Calculated properties

Crystal & Space group & System & Method & Remark & Result \\
\hline
orthorhombic Fe₂CoPd₃ & Cmmm & - & r2SCAN & - & states at the Fermi level 0.61 per eV per atom \\
Sr2CdSi & Amm2 & - & HSE06 & - & computed band gap 0.00 eV \\
orthorhombic Ni₅Sb & Cmmm & - & r2SCAN & - & absorption of a small sphere in water (400 to 700 nm) 20 μm²/μm³; absorption of a small sphere in water (700 to 1350 nm) 4.3 μm²/μm³ \\
scheelite-type gadolinium vanadate & - & (001)-oriented surface, outermost layer 2 O, subsurface GdV & r2SCAN & - & tensile surface stress averaged over directions 1.7 N/m \\
Be2SnGeP2As2 & C2 & - & r2SCAN & - & energy of formation -0.27 eV per atom \\
LiSr3TaO6 & R-3c & - & r2SCAN & - & electron density of states mass 2.5 m_e; effective density of conduction states at 300 K 1e+20 per cm³; distance to the next conduction band 0.34 eV; hole mass 3.5 m_e; hole density of states mass 7.4 m_e; effective density of valence states at 300 K 5e+20 per cm³ \\
cubic perovskite barium iridate & - & - & revTPSS & - & energy of formation -1.52 eV per atom \\
cubic ScPdGa₃ & Pm3̄m & - & r2SCAN & metallic, and in good metals electrons carry most of the heat & bulk over shear modulus 2.22; longitudinal sound speed 4.93 km/s; transverse sound speed 2.62 km/s; mean sound speed 2.92 km/s; Debye temperature 342 K; minimum lattice thermal conductivity 0.87 W/(m K) \\
tetragonal NiZn₁₀Si₉P₂₀ & I4̄ & neutral zinc monovacancy & r2SCAN & - & change of the net moment by a vacancy -2.14 μB \\
ErPdTl & P-62m & (10-10) surface, ending in Tl over Pd & r2SCAN & - & work function 4.28 eV \\
ScZn2In & Ama2 & - & r2SCAN & - & states at the Fermi level per eV per atom of its element (Sc 3d) 0.81; states at the Fermi level per eV per atom of its element (Zn 3d) 0.008; states at the Fermi level per eV per atom of its element (In 5s) 0.023; states at the Fermi level per eV per atom of its element (In 5p) 0.22 \\
monoclinic Ba₄AsSe₂Cl & P2/m & sulfur dopant on an arsenic site, 1 in 4 & PBEsol & - & computed widest gap near the Fermi level 0.319 eV; computed gap between filled and empty levels 0.000 eV \\
orthorhombic Ca₄PtGa₃ & Pmm2 & - & r2SCAN & - & wavelength (dip in reflectance) 490 nm; reflectance (dip in reflectance) 43 % \\
tetragonal La₂Pd₄GaGe₃ & P4mm & (103)-oriented surface & r2SCAN & - & surface energy 1.02 J/m² \\
Ra2YBiO6 & C2/m & - & PBEsol & - & volume 16.1 Å³ per atom \\
monoclinic K₂Li₄Ac₂BiSb₃ & Cm & on the lattice of Rb2Li4Ac2BiSb3 & HSE06 & - & mean distance to the nearest neighbour 3.060 Å; mean distance from the K site to its 12 nearest neighbours 3.814 Å \\
orthorhombic Y₂Pd₅Cu₅ & Pmmm & - & r2SCAN & - & unscreened plasma energy of free electrons 4.65 eV; least unscreened plasma energy over polarisations 4.23 eV; plasmonic quality −ε1/ε2 at 633 nm 0.42; sunlight absorbed by an opaque piece 36 %; daylight through a 10 nm film 29 %; width of hyperbolic range 0.00 eV \\
Rh7AsP3 & I4/mmm & - & r2SCAN & - & net moment 0.00 μB per atom \\
orthorhombic Na₄TlBr₅ & Immm & - & r2SCAN+rVV10 & - & computed least direct gap 3.36 eV; computed band gap with spin-orbit coupling 2.99 eV \\
calcite-type vanadium borate & - & - & r2SCAN+DMFT at 600 K & - & magnetic ions' share of the states at the poorer edge of the gap by DMFT, taken as 0 if there is no gap or a wide band sets it 91 % \\
rhombohedral Y₃Ag₃TeS₈ & R3̄m & - & r2SCAN & - & mean on site force constant (Ag) 16 N/m; mean on site force constant (Y) 121 N/m; mean on site force constant (Te) 146 N/m; mean on site force constant (S) 91 N/m \\
orthorhombic Cr₂ZrSbO₈ & Cmmm & - & r2SCAN+U & - & quadrupole coupling size (Zr) 43.9 MHz; highest NQR line (Zr) 13.0 MHz; field gradient Vzz (Sb) 1.03 ×10²¹ V/m²; field gradient's asymmetry (Sb) 0.96; quadrupole coupling size (Sb) 13.6 MHz; highest NQR line (Sb) 3.61 MHz \\
orthorhombic TiVW & Imma & - & r2SCAN & - & elastic constant (C11) 313 GPa; elastic constant (C12) 153 GPa; elastic constant (C13) 155 GPa; elastic constant (C22) 233 GPa; elastic constant (C23) 166 GPa; elastic constant (C33) 252 GPa \\
hexagonal lanthanum(III) bromide & - & (0001)-oriented surface, 6.7 Å film & r2SCAN & - & surface energy 0.37 J/m² \\